DFT (r2SCAN) gives Hf3CoIr2 (Cmmm) a total spin moment of 0.00 μB/formula unit.
DFT (PBEsol) predicts that TaNiCo₄ (F4̄3m) (remark: doubtful; another spin order may be lower) has a magnetic moment per formula unit of 3.81 μB.
DFT (r2SCAN) predicts that Y2MnPt9 (P4/mmm) has a net moment per formula unit of 4.87 μB.
r2SCAN+rVV10 gives Zn2P2S6 (R-3) a net moment of 0.00 μB/formula unit.